Q: What does r2SCAN meta-GGA give for cubic RaBa3 [Pm-3m, No. 221]?
A: The unit cell volume is 275.1 Å³ and the number of atoms in the cell is 4.

Task: estimate the r2SCAN+U result for monoclinic LiMn(O2)(PO4) [C2/m, No. 12].
Answer: cell volume V (Z = 4) 380.5 Å³ and volume per atom 10.57 Å³

Task: estimate the r2SCAN meta-GGA result for triclinic Rb2Na2ZrS3Se [P1, No. 1].
Answer: unit-cell volume 321.3 Å³ and number of atoms in the cell 9

Task: estimate the r2SCAN meta-GGA result for monoclinic Hf2Ga2Al [C2/m, No. 12].
Answer: unit-cell volume 354.0 Å³ and number of formula units Z 4

Q: What does HSE06 hybrid DFT give for β-Fe2O3?
A: The unit-cell volume (80 atoms) is 828.0 Å³.

Task: estimate the DFT (PBE) result for TaNb3As2Bi2 [Pmm2].
Answer: unit cell volume (8 atoms) 167.1 Å³

Task: estimate the DFT (PBEsol) result for rhombohedral Sr2NI [R-3m, No. 166].
Answer: cell volume (hexagonal axes) 312.6 Å³ and number of formula units Z 3

Q: What does MACE-MPA-0 (machine-learned potential) give for triclinic Ga4Sc3AlO12 [P1, No. 1]?
A: The cell volume V (Z = 1) is 233.6 Å³.

Q: What does DFT (PBEsol) give for tetragonal Ti2TaNbCo12 [I4/mmm, No. 139]?
A: The cell volume V is 359.2 Å³ and the number of formula units Z is 2.

Task: estimate the HSE06 hybrid DFT result for hexagonal MgRuO3 [P6_322, No. 182].
Answer: volume of the unit cell 108.5 Å³, number of atoms in the cell 10 and volume per atom 10.85 Å³

Task: estimate the DFT (PBEsol) result for rhombohedral RbBa2TlI6 [R3, No. 146].
Answer: unit-cell volume (hexagonal axes) 1532 Å³ and number of atoms in the cell 30

Task: estimate the r2SCAN meta-GGA result for hexagonal Zr3Co3Ge2P [P-62m, No. 189].
Answer: unit-cell volume 136.5 Å³ and number of formula units Z 1

Task: estimate the DFT (PBEsol) result for ZnSe.
Answer: volume of the unit cell 179.2 Å³, number of atoms in the cell 8 and volume per atom 22.40 Å³

Q: What does DFT (PBEsol) give for Li2TaNbO6 [R3]?
A: The cell volume V (hexagonal axes) is 315.3 Å³ and the number of formula units Z is 3.

Task: estimate the SevenNet-0 (machine-learned potential) result for tetragonal ordered Sr0.75Ca0.25H2 [I4/mmm, No. 139].
Answer: volume of the unit cell 377.4 Å³ and number of atoms in the cell 24

Task: estimate the r2SCAN meta-GGA result for Sc3BC4 [Immm].
Answer: unit cell volume (16 atoms) 166.4 Å³

Task: estimate the HSE06 hybrid DFT result for tetragonal CuAsN2 [I-42d, No. 122].
Answer: unit cell volume 178.2 Å³ and number of atoms in the cell 16

Q: What does DFT (PBEsol) give for tetragonal CaYS2 [P4/mmm, No. 123]?
A: The cell volume (4 atoms) is 84.13 Å³ and the volume per atom is 21.03 Å³.

Task: estimate the r2SCAN meta-GGA result for Hf5Pd4Au2Sn6 [Cm].
Answer: conventional cell volume (34 atoms) 768.4 Å³

Task: estimate the DFT (PBEsol) result for monoclinic InGaAl8As4P6 [Pm, No. 6].
Answer: unit cell volume (20 atoms) 436.8 Å³

Task: estimate the r2SCAN+U result for monoclinic Ni8CrGe7Te8O48 [C2, No. 5].
Answer: unit cell volume 1525 Å³ and number of atoms in the cell 144

Q: What does r2SCAN meta-GGA give for orthorhombic Mg4Te3S [Pmm2, No. 25]?
A: The unit-cell volume is 244.9 Å³, the number of formula units Z is 1 and the volume per atom is 30.61 Å³.

Task: estimate the r2SCAN+rVV10 result for orthorhombic TeO2 [Pmc2_1, No. 26].
Answer: cell volume 180.6 Å³ and number of atoms in the cell 12

Q: What does DFT (PBEsol) give for monoclinic TaNb2P3 [C2, No. 5]?
A: The unit-cell volume (Z = 4) is 372.6 Å³ and the volume per atom is 15.53 Å³.

Q: What does rSCAN give for tetragonal GaAlP2 [P-4m2, No. 115]?
A: The conventional cell volume is 82.05 Å³ and the number of formula units Z is 1.

Q: What does MACE-MPA-0 (machine-learned potential) give for monoclinic TbHO2?
A: The unit cell volume (Z = 2) is 92.28 Å³.

Q: What does r2SCAN meta-GGA give for tetragonal RuO2 [I4_1/amd, No. 141]?
A: The unit cell volume is 143.7 Å³ and the number of formula units Z is 4.

Task: estimate the r2SCAN meta-GGA result for orthorhombic Ca3Zn6Ge5 [Pmmn, No. 59].
Answer: unit cell volume 539.8 Å³ and number of formula units Z 2

Q: What does MS1 give for orthorhombic K3RbCd2Cl4Br4 [Amm2, No. 38]?
A: The unit cell volume is 930.1 Å³, the number of formula units Z is 2 and the volume per atom is 33.22 Å³.

Task: estimate the r2SCAN+rVV10 result for monoclinic C3H6IN3S2 [C2/c, No. 15].
Answer: unit cell volume 1590 Å³, number of atoms in the cell 120 and volume per atom 13.25 Å³

Q: What does PET-OMat-S (machine-learned potential) give for rhombohedral Ge4S6SeTe [R3m, No. 160]?
A: The volume of the unit cell (hexagonal axes) is 778.2 Å³ and the number of atoms in the cell is 36.

Q: What does r2SCAN+U give for orthorhombic NaCoF4 [Fdd2, No. 43]?
A: The conventional cell volume is 585.1 Å³ and the number of atoms in the cell is 48.